Compound & Symmetry & System & Theory & Remark & Surface energy per unit area [J/m²] \\
\hline
tetragonal LaAl$_{12}$ intermetallic & I4/mmm, tetragonal & (310) face & r²SCAN & - & 0.99 \\
orthorhombic zirconium cobalt silicide (ZrCoSi) & Pnma, orthorhombic & (010) face, t$_{film}$ = 3.8 Å & HSE06 & doubtful: it includes the strain energy of another functional's geometry & 2.53 \\
tetragonal Co$_{4}$Ga$_{2}$Mn$_{7}$VZn$_{2}$ & P$\bar{4}$2m, tetragonal & (101) face & r²SCAN & - & 1.93 \\
NiGa & P6/mmm & (10-10) surface, no spin & r²SCAN & - & 1.69 \\
tetragonal TiTaNiAu intermetallic & P4mm, tetragonal & (110) face, t$_{film}$ = 6.7 Å & r²SCAN & - & 2.09 \\
Heusler HfInPd$_{2}$ & - & (211) face & LDA & perhaps lowered by a distortion & 1.82 \\
trigonal RhCu$_{2}$ intermetallic & P$\bar{3}$m1, trigonal & (0001) face, t$_{film}$ = 6.3 Å & BLYP & doubtful: it includes the strain energy of another functional's geometry & 1.01 \\
monoclinic Ho$_{2}$IrGa$_{3}$ intermetallic & Cm, monoclinic & (11$\bar{2}$) face & r²SCAN & - & 1.26 \\
monoclinic Ba$_{2}$InSn intermetallic & P2$_{1}$/m, monoclinic & (001) face, Ba termination above In & r²SCAN & - & 0.58 \\
hexagonal La$_{10}$O$_{3}$Si$_{8}$ & P6/mmm, hexagonal & (10$\bar{1}$0) face, half a plane of La$_{2}$O$_{2}$ termination above La & r²SCAN & - & 0.90 \\
tetragonal LiSrBi intermetallic & P4/nmm, tetragonal & (100) face, t$_{film}$ = 9.6 Å & PBEsol & - & 0.73 \\
rhombohedral Ta$_{2}$Mn$_{3}$Ir intermetallic & R$\bar{3}$m, rhombohedral & (10$\bar{1}$7) face & r²SCAN & - & 2.66 \\